Computed values

Compound, Symmetry, Method, Result
Sc₂Pt₃Al₅, Cmc2₁, r2SCAN, 3d orbital population per Sc atom (occupied states) 1.8; normalized first moment of the occupied Sc 3d projected density of states about E_F -2.14 eV; 5d orbital population per Pt atom (occupied states) 9.0; normalized first moment of the occupied Pt 5d projected density of states about E_F -4.24 eV; 3p orbital population per Al atom (occupied states) 2.3; normalized first moment of the occupied Al 3p projected density of states about E_F -3.58 eV
TiRuPt, Cm, r2SCAN, 3d-projected local density of states at the Fermi level per eV per titanium atom 0.51; 4d-projected local density of states at the Fermi level per eV per ruthenium atom 0.73; 5d-projected local density of states at the Fermi level per eV per platinum atom 0.22